First-principles data

[r2SCAN] wurtzite BP (P6₃mc, #186): formation energy = -0.47 eV per atom; vs lab value: BP (cubic, F-43m): formation enthalpy -27.6 kcal/mol (298 K)